## RhSbS₃ (Pnma, no. 62)
r2SCAN meta-GGA results
isochoric heat capacity (50 K): 25.0 J/(mol K)
isochoric heat capacity (100 K): 59.5 J/(mol K)
isochoric heat capacity (200 K): 99.0 J/(mol K)
isochoric heat capacity (298 K): 111.5 J/(mol K)
isochoric heat capacity (600 K): 121.5 J/(mol K)
isochoric heat capacity (1000 K): 123.5 J/(mol K)

## Nb₂Ba₂O₇ (C2/m, no. 12)
r2SCAN meta-GGA results
isochoric heat capacity (50 K): 66 J/(mol K)
isochoric heat capacity (100 K): 125 J/(mol K)
isochoric heat capacity (200 K): 187 J/(mol K)
isochoric heat capacity (298 K): 218 J/(mol K)
isochoric heat capacity (600 K): 255 J/(mol K)
isochoric heat capacity (1000 K): 267 J/(mol K)

## Li₅NCl₂ (R3̄m, no. 166)
r2SCAN meta-GGA results
isochoric heat capacity (50 K): 23.2 J/(mol K)
isochoric heat capacity (100 K): 72.8 J/(mol K)
isochoric heat capacity (200 K): 134.4 J/(mol K)
isochoric heat capacity (298 K): 162.4 J/(mol K)
isochoric heat capacity (600 K): 188.8 J/(mol K)
isochoric heat capacity (1000 K): 195.2 J/(mol K)

## ZrCo2Si2 (I4/mmm)
r2SCAN meta-GGA results
isochoric heat capacity (50 K): 13.0 J/(mol K)
isochoric heat capacity (100 K): 46.5 J/(mol K)
isochoric heat capacity (200 K): 88.5 J/(mol K)
isochoric heat capacity (298 K): 105.5 J/(mol K)
isochoric heat capacity (600 K): 119.5 J/(mol K)
isochoric heat capacity (1000 K): 122.5 J/(mol K)

## FeZr₆Te₂ (P6̄2m, no. 189)
r2SCAN meta-GGA results
isochoric heat capacity (50 K): 69.3 J/(mol K)
isochoric heat capacity (100 K): 154.8 J/(mol K)
isochoric heat capacity (200 K): 203.4 J/(mol K)
isochoric heat capacity (298 K): 214.2 J/(mol K)
isochoric heat capacity (600 K): 222.3 J/(mol K)
isochoric heat capacity (1000 K): 223.2 J/(mol K)

## Sn₃La₅ (P6₃/mcm, no. 193)
r2SCAN meta-GGA results
isochoric heat capacity (50 K): 124.0 J/(mol K)
isochoric heat capacity (100 K): 174.4 J/(mol K)
isochoric heat capacity (200 K): 192.8 J/(mol K)
isochoric heat capacity (298 K): 196.8 J/(mol K)
isochoric heat capacity (600 K): 198.4 J/(mol K)
isochoric heat capacity (1000 K): 199.2 J/(mol K)

## Nb₂Mn₂Zn₂O₉ (P3̄c1, no. 165)
r2SCAN+U results
isochoric heat capacity (50 K): 50 J/(mol K)
isochoric heat capacity (100 K): 132 J/(mol K)
isochoric heat capacity (200 K): 240 J/(mol K)
isochoric heat capacity (298 K): 296 J/(mol K)
isochoric heat capacity (600 K): 350 J/(mol K)
isochoric heat capacity (1000 K): 364 J/(mol K)

## MgZn2F6 (P42/mnm)
r2SCAN meta-GGA results
isochoric heat capacity (50 K): 28.8 J/(mol K)
isochoric heat capacity (100 K): 86.4 J/(mol K)
isochoric heat capacity (200 K): 159.3 J/(mol K)
isochoric heat capacity (298 K): 189.9 J/(mol K)
isochoric heat capacity (600 K): 215.1 J/(mol K)
isochoric heat capacity (1000 K): 220.5 J/(mol K)

## HfMn₂Se₆ (C2/m, no. 12)
r2SCAN+rVV10 results
isochoric heat capacity (50 K): 69.3 J/(mol K)
isochoric heat capacity (100 K): 147.6 J/(mol K)
isochoric heat capacity (200 K): 198.9 J/(mol K)
isochoric heat capacity (298 K): 212.4 J/(mol K)
isochoric heat capacity (600 K): 221.4 J/(mol K)
isochoric heat capacity (1000 K): 223.2 J/(mol K)

## BiInNi₂Zr₂ (I4̄2d, no. 122)
r2SCAN meta-GGA results
isochoric heat capacity (50 K): 40.2 J/(mol K)
isochoric heat capacity (100 K): 96.6 J/(mol K)
isochoric heat capacity (200 K): 132.6 J/(mol K)
isochoric heat capacity (298 K): 141.6 J/(mol K)
isochoric heat capacity (600 K): 147.6 J/(mol K)
isochoric heat capacity (1000 K): 148.8 J/(mol K)

## W₃Ta (P2/m, no. 10)
r2SCAN meta-GGA results
isochoric heat capacity (50 K): 23.6 J/(mol K)
isochoric heat capacity (100 K): 64.4 J/(mol K)
isochoric heat capacity (200 K): 88.8 J/(mol K)
isochoric heat capacity (298 K): 94.4 J/(mol K)
isochoric heat capacity (600 K): 98.4 J/(mol K)
isochoric heat capacity (1000 K): 99.2 J/(mol K)

## SnSr₂O₂Se₂ (C2/m, no. 12)
r2SCAN meta-GGA results
isochoric heat capacity (50 K): 53.9 J/(mol K)
isochoric heat capacity (100 K): 102.9 J/(mol K)
isochoric heat capacity (200 K): 141.4 J/(mol K)
isochoric heat capacity (298 K): 156.8 J/(mol K)
isochoric heat capacity (600 K): 169.4 J/(mol K)
isochoric heat capacity (1000 K): 172.9 J/(mol K)

## Sb₂Te₂S (R3̄m, no. 166)
r2SCAN+rVV10 results
isochoric heat capacity (50 K): 65.0 J/(mol K)
isochoric heat capacity (100 K): 101.5 J/(mol K)
isochoric heat capacity (200 K): 118.0 J/(mol K)
isochoric heat capacity (298 K): 121.5 J/(mol K)
isochoric heat capacity (600 K): 124.0 J/(mol K)
isochoric heat capacity (1000 K): 124.5 J/(mol K)

## Rh₂Ca₃Ge₃O₁₂ (Ia3̄d, no. 230)
r2SCAN meta-GGA results
isochoric heat capacity (50 K): 38 J/(mol K)
isochoric heat capacity (100 K): 136 J/(mol K)
isochoric heat capacity (200 K): 286 J/(mol K)
isochoric heat capacity (298 K): 370 J/(mol K)
isochoric heat capacity (600 K): 458 J/(mol K)
isochoric heat capacity (1000 K): 484 J/(mol K)

## GaPdSc (Pnma, no. 62)
r2SCAN meta-GGA results
isochoric heat capacity (50 K): 24.0 J/(mol K)
isochoric heat capacity (100 K): 50.4 J/(mol K)
isochoric heat capacity (200 K): 66.9 J/(mol K)
isochoric heat capacity (298 K): 71.1 J/(mol K)
isochoric heat capacity (600 K): 73.8 J/(mol K)
isochoric heat capacity (1000 K): 74.4 J/(mol K)

## Ta9VO25 (I-4)
r2SCAN meta-GGA results
isochoric heat capacity (50 K): 102 J/(mol K)
isochoric heat capacity (100 K): 284 J/(mol K)
isochoric heat capacity (200 K): 528 J/(mol K)
isochoric heat capacity (298 K): 654 J/(mol K)
isochoric heat capacity (600 K): 798 J/(mol K)
isochoric heat capacity (1000 K): 844 J/(mol K)